Simulation summary

BiLuO3 in #62 by SevenNet-0+D3(BJ) (machine-learned potential) → unit cell volume (20 atoms) 284.5 Å³
NiAs-type BiPt by r2SCAN+rVV10 → cell volume V 90.72 Å³, number of formula units Z 2
C3N3Ti5V in #156 by HISS → cell volume V 112.0 Å³, number of atoms in the cell 12, volume per atom 9.335 Å³
ordered GaSb0.75As0.25 in #156 by PET-OMAD-S (machine-learned potential) → unit cell volume 216.3 Å³, number of atoms in the cell 8
CNiO3 in #167 by DFT (PBE) (remark: not the ground state) → cell volume V (hexagonal axes) 277.0 Å³, number of formula units Z 6
CsInTe2 in #15 by vdW-DF3-opt2 → volume of the unit cell 2739 Å³, number of formula units Z 16, volume per atom 42.79 Å³
AgPbSbTe3 in #44 by r2SCAN+rVV10 → unit cell volume 360.1 Å³, number of atoms in the cell 12, volume per atom 30.01 Å³
BrClGd in #186 by r2SCAN+rVV10 → unit cell volume (Z = 2) 166.7 Å³
La2Mg4PdRu in #38 by DFT (r2SCAN) → volume of the unit cell 377.0 Å³, number of formula units Z 2, volume per atom 23.56 Å³
Pd3Zn in #187 by HSE12s → unit cell volume 59.02 Å³, number of formula units Z 1
In3N8Sc5 in #71 by r2SCAN+D3(BJ)-ATM → cell volume 377.0 Å³, number of formula units Z 2
AsSe2Te2V in #10 by PBE+D3(BJ) → unit cell volume 140.8 Å³, number of atoms in the cell 6
Ge32Sc15Sn in #8 by DFT (r2SCAN) → unit cell volume 1798 Å³, number of atoms in the cell 96, volume per atom 18.73 Å³
P2W in #36 by DFT (r2SCAN) → volume of the unit cell (12 atoms) 177.4 Å³
chalcopyrite MgSiAs2 in I-42d by DFT (PBEsol) → volume of the conventional unit cell (Z = 4) 374.2 Å³, volume per atom 23.38 Å³
AlGaO3 in #33 by r2SCANh → volume of the unit cell (40 atoms) 377.6 Å³
F6KMoSn in #143 by r2SCAN+U → cell volume V (9 atoms) 139.9 Å³
ZrScAg8 in P4/m by r2SCAN+SOC → cell volume V (10 atoms) 178.0 Å³
SrTa2O6 in Pnma by r2SCAN+D3 → cell volume V (36 atoms) 470.2 Å³, volume per atom 13.06 Å³
CaSe4Sr in #12 by SevenNet-l3i5 (machine-learned potential) → cell volume 343.9 Å³, number of formula units Z 2
Al3Mg3N5 in #1 by hybrid DFT (HSE06) → unit-cell volume 491.9 Å³, number of atoms in the cell 44
AlBaIrO6 in #149 by DFT (r2SCAN) → unit cell volume 128.4 Å³, number of formula units Z 1
PaCBr in Pmmn by r2SCAN+rVV10 → unit cell volume 152.0 Å³, number of formula units Z 2, volume per atom 25.33 Å³
BLuN2 in #166 by DFT (PBE) → unit cell volume (hexagonal axes) 161.9 Å³, number of atoms in the cell 12